Computed values

intermetallic Fe5Co3 (space group R32, rhombohedral) by r2SCAN+rVV10 (remark: another spin order may be lower) -> total spin moment 19.09 μB/formula unit
barium thorium zirconium oxide Ba3ThZr2O9 (space group P321, trigonal) by DFT (r2SCAN) -> total spin moment 0.00 μB/formula unit
hafnium telluride Hf3Te (space group Pm-3m, cubic) by DFT (r2SCAN) -> total spin moment 0.00 μB/formula unit
Mg2MnO3 (space group I4/mmm) by r2SCAN+U -> total spin moment 0.00 μB/formula unit
In3S4 (space group Fd-3m) by DFT (r2SCAN) -> total spin moment 0.00 μB/formula unit
barium iron iodide Ba2FeI6 (space group Fm-3m, cubic) by DFT (LDA) (remark: doubtful; another spin order may be lower) -> total spin moment 3.86 μB/formula unit
hafnium vanadium oxide HfV3O8 (space group Pmm2, orthorhombic) by vdW-DF-cx (remark: another spin order may be lower) -> total spin moment 3.00 μB/formula unit
Cr5Te5S3 (space group Cm) by DFT (r2SCAN) (remark: another spin order may be lower) -> total spin moment 14.19 μB/formula unit
strontium orthoborate (space group R-3c, rhombohedral) by r2SCAN+rVV10 -> total spin moment 0.00 μB/formula unit
Ba2RuO2Se2 (space group C2/m) by DFT-PBEsol (remark: other calculations of this phase find no net moment) -> total spin moment 2.00 μB/formula unit
intermetallic VWCr2 (space group P-3m1, trigonal) by DFT (r2SCAN) -> total spin moment 0.00 μB/formula unit
strontium copper tungstate (space group Fm-3m, cubic) by DFT (LDA) (remark: another spin order may be lower) -> total spin moment 0.99 μB/formula unit
intermetallic FeRh6Pt5 (space group Immm, orthorhombic) by DFT (r2SCAN) -> total spin moment 0.00 μB/formula unit
bismuth tin sulfide Bi2SnS4 (space group Pnma, orthorhombic) by DFT (r2SCAN) -> total spin moment 0.00 μB/formula unit
barium indium oxide Ba3In2O6 (space group I4/mmm, tetragonal) by DFT (r2SCAN) -> total spin moment 0.00 μB/formula unit
hafnium iron hydride HfFeH6 (space group F-43m, cubic) by DFT (r2SCAN) -> total spin moment 0.00 μB/formula unit
intermetallic Mn3Sn (space group P63/mmc, hexagonal) by BLYP -> total spin moment 2.1 μB/formula unit
BaEu3Zn2 (space group P4mm) by HISS (remark: another spin order may be lower) -> total spin moment 22.70 μB/formula unit
CoCu2Ga7 (space group P4/mnc) by DFT (r2SCAN) -> total spin moment 0.00 μB/formula unit
GaVO4 (space group I-4) by r2SCAN+rVV10 -> total spin moment 0.00 μB/formula unit
BiCuP2Te6 (space group R-3, rhombohedral) by r2SCAN+rVV10 -> total spin moment 0.00 μB/formula unit
KSi2N3 (space group Cmc21) by DFT (r2SCAN) -> total spin moment 0.00 μB/formula unit
SbCl5·H2O (space group P1, triclinic) by optB86b-vdW -> total spin moment 0.00 μB/formula unit
intermetallic TiNi9Zn2 (space group P4/mmm, tetragonal) by DFT (r2SCAN) -> total spin moment 2.91 μB/formula unit
lead mercury oxide PbHg2O4 (space group C2/m, monoclinic) by DFT (r2SCAN) -> total spin moment 0.00 μB/formula unit
WFeP (space group Pnma) by DFT (r2SCAN) -> total spin moment 0.00 μB/formula unit
CaY4AgSiBi (space group Fmmm, orthorhombic) by DFT-PBEsol -> total spin moment 0.00 μB/formula unit
Co4PtNi (space group P6/mmm) by HSE12s (remark: doubtful: the cells may be in different spin or electronic states, so their differences needn't come from the stated change) -> total spin moment 9.59 μB/formula unit
silver uranium fluoride Ag2UF6 (space group P-62m, hexagonal) by GAM (remark: another spin order may be lower) -> total spin moment 2.00 μB/formula unit
iron cobalt silicide Fe8Co2Si (space group C2/m, monoclinic) by DFT-PBEsol -> total spin moment 20.64 μB/formula unit
cubic lanthana (space group Ia-3, cubic) by r2SCAN+U -> total spin moment 0.00 μB/formula unit
NpBr2Cl3 (space group Imm2, orthorhombic) by r2SCAN+rVV10 -> total spin moment 0.00 μB/formula unit